| Formula | Symmetry | Case | Functional | Remark | Result |
|---|---|---|---|---|---|
| SrTiO₃ (STO) | Imma | neutral V_Sr defect, Sr-rich | r2SCAN | - | formation energy without structural relaxation 10.45 eV; net moment change 0.0 μB |
| CeAsS | Pnma | - | r2SCAN | - | single-crystal elastic constant C11 129 GPa; single-crystal elastic constant C12 36.6 GPa; single-crystal elastic constant C13 26.3 GPa; single-crystal elastic constant C22 155 GPa; single-crystal elastic constant C23 52.5 GPa; single-crystal elastic constant C33 124 GPa |
| Ca2Pd6Sn | P-3 | neutral Ca-on-Pd antisite, 27-atom cell | r2SCAN+D3(BJ)-ATM | - | electronic DOS in a window of about ±0.4 eV centered on the Fermi energy 0.379 states/eV per atom |
| PdZnAs | F-43m | - | isotropic Eliashberg theory in r2SCAN | - | isotropic Migdal–Eliashberg critical temperature 6.3 K |
| NdOsH₅ (neodymium osmium hydride) | Cmcm | - | HSE06 | 4f levels left out | calculated smallest direct band-gap energy Eg,dir 2.55 eV; calculated energy gap including spin-orbit interaction 2.40 eV; calculated SOC-corrected minimum direct gap 2.47 eV |
| dolomite-type SrSn(BO₃)₂ | - | - | r2SCAN | - | high-frequency edge of the phonon DOS 1392 1/cm; highest Γ-point LO phonon wavenumber 1392 1/cm; first moment of the normalized phonon density of states 517 1/cm; θD (from mean phonon frequency) 992 K; largest gap in the phonon spectrum 253 1/cm; zero-point energy (ZPE) 96.2 meV/atom |
| Rb₂Al(IO₃)₆ | R3̄ | - | r2SCAN | - | DOS at EF with SOC 0.30 per eV per atom |
| Ag-In compound AgIn | P2₁/m | (100) face, thickness t = 13.0 Å | LDA | - | electronic DOS in a window of about ±0.2 eV centered on the Fermi energy 0.351 states/eV per atom |